With PBEsol, we obtain for Ga₄Si (I4/m) a formation energy of 0.1 eV per atom. Calculations on ZnHf₂N (P6₃/mmc) with r²SCAN yield a unit-cell parameter a of 3.221 Å, a lattice constant c of 13.82 Å, a theoretical density of 11.66 g/cm3, a mean nearest-neighbour (NN) spacing of 2.399 Å, a shortest bond length from Zn to its first coordination sphere of 2.896 Å and a longest Zn bond length in the first coordination shell of 3.221 Å. With r2SCAN+rVV10, we obtain for Bi₈AlGa₇ (F4̄3m) a B0 of 45 GPa. Calculations on La4Ag3Au (Pmm2) with r²SCAN yield a mean net atomic charge of La from Bader analysis of 1.35 e, a mean net atomic charge of Ag from Bader analysis of -1.26 e and a mean net atomic charge of Au from Bader analysis of -1.61 e. With r2SCAN+rVV10 and r2SCAN, we obtain for NbTeS4 (P-1) a valence-band Fröhlich constant of 0.619, a hole polaron stabilization energy of 13 meV, a polaron-renormalised hole mass of 1.6 m0 and a mean polar LO phonon energy of 22 meV. With r²SCAN, we obtain for HfTl₂Cl₂Br₄ (C2/m) a mean atomic volume of 31 Å^3/atom. With HSE06, we obtain for a defect pair of a nitrogen substitutional on oxygen and an aluminum vacancy in theta-Al₂O₃ (remark: N_O–v_Al(-4) may not be converged; N_O–v_Al can rearrange into a lower defect) a total magnetic moment in charge state -4 of 0 μ_B. With r²SCAN, we obtain for a CuNi₃Ca₂Si₂(101̄0) slab (P3m1) (a half layer of CaNiCu termination above 2 Si and, on the other side, a half layer of CaNiCu termination above CaNi₂) a mean E_surf of 1.69 J m-2 and a mean direction-averaged surface stress (tensile positive) of 0.9 N/m. Calculations on Ag2MgSiTe4 (I-42m) with r2SCAN and r2SCAN+rVV10 yield an ε(0) of 10. With r²SCAN, we obtain for Au4GaSn (C2/m) a theoretical density of 14.3 g/cm3. With r²SCAN, we obtain for MnScGe (P6̄2m) an absolute value of the nuclear quadrupole coupling constant of manganese of 19.3 MHz and a highest-frequency Mn NQR line of 5.66 MHz. Calculations on K2BrCl (R-3m) with r2SCAN+rVV10 yield a splitting of the top two valence bands of 0.00 eV.